Calculated properties

We ran r2SCAN+rVV10 on NiPdAs4 in P21/c and found that its cell volume per atom is 16.9 Å^3/atom.
When C6H6Br2Cl2CuN4 in C2/c is calculated with r2SCAN+rVV10, the average net Bader charge per Cu atom is 0.96 e, the average net Bader charge per C atom is 0.70 e, the average net Bader charge per N atom is -1.30 e, the average net Bader charge per H atom is 0.26 e, the average net Bader charge per Br atom is -0.57 e and the average net Bader charge per Cl atom is -0.15 e.